Calculated properties

With SevenNet-l3i5 (machine-learned potential), we obtain for SnO2 (P42/nmc) a conventional cell volume of 71.46 Å³ and a number of atoms in the cell of 6.
With PBE+D3(BJ), we obtain for Ti2VSnSe8 (P-3m1) a conventional cell volume of 258.1 Å³ and a number of atoms in the cell of 12.
With DFT (PBEsol), we obtain for Pd1 Se1 (Fm-3m) a conventional cell volume (Z = 4) of 140.4 Å³.
With r2SCAN meta-GGA, we obtain for Au3 Li1 Lu4 (P4/mmm) a conventional cell volume (Z = 1) of 176.3 Å³.